Computed values

LAK predicts that ZrAl3-type Pd3In (I4/mmm) (remark: doubtful: the average over energy may be far from the value at the Fermi level itself, and can even change the other way) has an average DOS within approximately ±0.2 eV of the Fermi level of 0.237 states/eV per atom.